DFT results

| crystal | symmetry | functional | real part ε_1 of the complex permittivity for 633 nm light | dielectric loss factor ε″ at 633 nm wavelength |
|---|---|---|---|---|
| Sr2Ni3Zn2 | C2/m | DFT (r2SCAN) | -5.6 | 14 |
| Mg5ZrZn6 | Cmmm | DFT (r2SCAN) | -13 | 25 |
| Sr6Au5 | Immm | DFT (r2SCAN) | -6.5 | 4.6 |
| LaYMg | Cmcm | DFT (r2SCAN) | -7.3 | 21 |
| Ag2AuSiTe4 | I-42m | r2SCAN+rVV10 | 8.0 | 6.0 |
| Ag3Zn2 | C2/c | DFT (r2SCAN) | -18 | 8.4 |
| PdTi2S4 | Fd-3m | DFT (r2SCAN) | -2.4 | 19 |
| Hf4PdC2 | Cmcm | DFT (r2SCAN) | -1.1 | 12 |
| FeNi6Cu | P-6m2 | DFT (r2SCAN) | -13 | 26 |
| LiSn2SeS3 | R-3m | DFT (r2SCAN) | 7.3 | 0.18 |
| Sc6In2B | Fm-3m | DFT (r2SCAN) | -1.9 | 15 |
| Ca2Fe2C3 | C2/m | DFT (r2SCAN) | 3.9 | 20 |
| ScAgAu3 | Cm | DFT (r2SCAN) | -2.1 | 23 |
| Ni2In-type MnCoSi | P63/mmc | DFT (r2SCAN) | -2.6 | 21 |
| Sc2PtCu | P4/mmm | DFT (r2SCAN) | -5.7 | 8.3 |
| ScV2O4 | I41/amd | r2SCAN+U | 4.6 | 0.06 |
| Pd12Cu3Au | P4/mmm | DFT (r2SCAN) | -13 | 18 |
| CaMg3Zn | P21/m | DFT (r2SCAN) | -18 | 16 |
| Ga4As3N | P-43m | DFT (r2SCAN) | 9.7 | 3.0 |
| Co3Al4 | R-3m | DFT (r2SCAN) | -4.5 | 15 |
| ordered LaCu2Sn0.5Ge1.5 | P-4m2 | DFT (r2SCAN) | 1.4 | 19 |
| SrMg2Ga4 | Immm | DFT (r2SCAN) | 4.5 | 19 |
| DyV6Sn6 | P6/mmm | DFT (r2SCAN) | 2.8 | 16 |
| Ti2PtCu3 | Fddd | DFT (r2SCAN) | 4.3 | 22 |
| V6AuGe | Pm-3 | DFT (r2SCAN) | 1.5 | 31 |
| ordered IrGa0.5Al0.5 | Fm-3m | DFT (r2SCAN) | 3.0 | 16 |
| TaVCo2 | P4/mmm | DFT (r2SCAN) | 13 | 22 |
| MoPtSi | Pnma | DFT (r2SCAN) | 7.4 | 27 |
| Zr2PtBe2 | P4/mbm | DFT (r2SCAN) | 3.3 | 22 |
| Ni5Al3 | Pbam | DFT (r2SCAN) | -6.6 | 18 |
| Y2InAl2 | P4/mbm | DFT (r2SCAN) | 0.76 | 22 |
| LaNiGa6 | P4/mmm | DFT (r2SCAN) | 3.6 | 25 |